Simulation summary

GaScCs₂S₄ in Fddd, no. 70 / r²SCAN+rVV10 / magnitude of the Sc quadrupole coupling constant 9.69 MHz / frequency of the uppermost Sc NQR line 2.02 MHz / principal EFG component V_zz at the Ga site -2.56 ×10²¹ V/m² / asymmetry parameter of the electric field gradient at Ga 0.25 / magnitude of the Ga quadrupole coupling constant 10.6 MHz / frequency of the uppermost Ga NQR line 5.34 MHz
Ti2CrB6 in P6/mmm / DFT (r2SCAN) / magnitude of the Cr quadrupole coupling constant 4.41 MHz / frequency of the uppermost Cr NQR line 2.21 MHz / principal EFG component V_zz at the B site -0.42 ×10²¹ V/m² / asymmetry parameter of the electric field gradient at B 0.92 / magnitude of the B quadrupole coupling constant 0.409 MHz / frequency of the uppermost B NQR line 0.231 MHz
Ni5GaB in P4/mmm / DFT (r2SCAN) / magnitude of the B quadrupole coupling constant 0.273 MHz / frequency of the uppermost B NQR line 0.137 MHz
MnBaS₃ in C2/c, no. 15 / DFT (r2SCAN) / magnitude of the Mn quadrupole coupling constant 10.8 MHz / frequency of the uppermost Mn NQR line 3.00 MHz
VInK₂I₆ in R3, no. 146 / r²SCAN+U+rVV10 / magnitude of the V quadrupole coupling constant 0.087 MHz / frequency of the uppermost V NQR line 0.017 MHz
KHC₄O₄F₂ in Pbcm, no. 57 / r²SCAN+rVV10 / magnitude of the H quadrupole coupling constant 0.028 MHz / frequency of the uppermost H NQR line 0.026 MHz / principal EFG component V_zz at the F site 28.0 ×10²¹ V/m² / asymmetry parameter of the electric field gradient at F 0.19
NiCo₃Sb₁₂ in R3̄, no. 148 / DFT (r2SCAN) / magnitude of the Ni quadrupole coupling constant 6.49 MHz / frequency of the uppermost Ni NQR line 3.24 MHz
CuPt₆La₂B in R3̄m, no. 166 / DFT (r2SCAN) / magnitude of the Cu quadrupole coupling constant 34.5 MHz / frequency of the uppermost Cu NQR line 17.2 MHz / principal EFG component V_zz at the B site -0.30 ×10²¹ V/m² / asymmetry parameter of the electric field gradient at B 0.00 / magnitude of the B quadrupole coupling constant 0.291 MHz / frequency of the uppermost B NQR line 0.146 MHz